DFT results

DFT (LDA) predicts that MgCaS₂ in #166 has a unit-cell volume (hexagonal axes) of 230.2 Å³ and a number of formula units Z of 3.

rev-vdW-DF2 predicts that TiPt₂Ga in #194 has a unit cell volume (8 atoms) of 128.9 Å³ and a volume per atom of 16.11 Å³.

DFT (LDA) predicts that silver aluminate in #166 has a conventional cell volume (hexagonal axes, Z = 3) of 120.8 Å³.

LAK predicts that TiV₃CN₃ in #221 has a volume of the conventional unit cell of 73.47 Å³ and a number of atoms in the cell of 8.

GAM predicts that chalcopyrite-type CuPN₂ has a volume of the unit cell (16 atoms) of 160.7 Å³ and a volume per atom of 10.04 Å³.

HSE12 gives Zr₆AgIn in #200 a unit-cell volume (8 atoms) of 175.1 Å³.

DFT-r2SCAN predicts that Ti₄PdPt₃SnSi₃ in #160 has a cell volume (hexagonal axes, Z = 3) of 631.1 Å³.

DFT-r2SCAN gives PdAu₄Zn₅ in #123 a cell volume of 152.8 Å³ and a number of formula units Z of 1.

DFT-r2SCAN gives niobium oxynitride in #1 a unit cell volume (Z = 8) of 258.2 Å³.

DFT-r2SCAN gives Na₂RaSiS₄ in #121 a unit-cell volume (Z = 2) of 407.1 Å³.

PET-OMat-S (machine-learned potential) predicts that L10 NiPt has a unit-cell volume (2 atoms) of 26.63 Å³.

DFT-r2SCAN gives Co3Sn2AgIn2 in R3m a volume of the unit cell (hexagonal axes, 24 atoms) of 419.0 Å³ and a volume per atom of 17.46 Å³.

rev-vdW-DF2 gives AuTeI in P21/c a unit cell volume of 408.1 Å³ and a number of atoms in the cell of 12.

DFT-r2SCAN predicts that GaSc₂N₃ in #44 has a conventional cell volume of 161.9 Å³ and a number of formula units Z of 2.

DFT-PBEsol predicts that Fe5Cd in Cmmm has a volume of the conventional unit cell (Z = 2) of 148.7 Å³.

DFT-PBEsol gives AlCu in Pm-3m a unit cell volume of 25.72 Å³ and a number of atoms in the cell of 2.

PBE+D3 predicts that calcium metasilicate in #167 has a unit-cell volume (hexagonal axes, Z = 6) of 418.8 Å³.

DFT-r2SCAN predicts that AgTiO(AsO₄) in #14 has a conventional cell volume of 398.7 Å³, a number of formula units Z of 4 and a volume per atom of 12.46 Å³.

rSCAN predicts that Ti₂PtLiIn₂ in #187 has a volume of the conventional unit cell (6 atoms) of 104.5 Å³ and a volume per atom of 17.41 Å³.

DFT-r2SCAN predicts that Ca₇Ta₁₆TeO₄₈ in #8 has a unit cell volume (144 atoms) of 1876 Å³ and a volume per atom of 13.03 Å³.

DFT-r2SCAN predicts that Hf₅Si₃ in #193 has a unit cell volume of 293.0 Å³ and a number of atoms in the cell of 16.

DFT-r2SCAN predicts that Sn₃Pb₅S₂Se₄Te₂ in #139 has a conventional cell volume of 944.1 Å³ and a number of formula units Z of 2.

Stillinger-Weber (force field) predicts that Hg₆SSe₄Te in #156 has a unit cell volume (12 atoms) of 341.2 Å³.

DFT-r2SCAN predicts that PaOs₂ in #227 has a cell volume (24 atoms) of 430.8 Å³.